First-principles data

celestine (SrSO4) in Pnma, Tm on Sr's site, in the growth that favours it most | r²SCAN with HSE06 band edges | formation energy in the +1 charge state with the Fermi level at the valence band maximum -2.72 eV | formation energy in the -1 charge state with the Fermi level at the valence band maximum 7.25 eV | formation energy in the -2 charge state with the Fermi level at the valence band maximum 13.85 eV | formation energy in the -3 charge state with the Fermi level at the valence band maximum 19.49 eV